Calculated properties

Na2AgCeBr6 [C2, monoclinic] by r²SCAN+U shifted to the HSE06 gap -> refractive index n (λ → ∞) 1.72, electronic contribution to the dielectric constant 2.95, index of refraction at 589 nm 1.74, Δn (long-wavelength limit) 0.015, birefringence at 589 nm 0.015, Abbe number (νd) 44
RuNiAl12 [Amm2, orthorhombic], Ru_Al× center (next to 10 Al and 1 Ru), 42-atom cell, μi = μi(pure element) by HSE (remark: doubtful: it includes the strain energy of another functional's geometry) -> formation energy -2.23 eV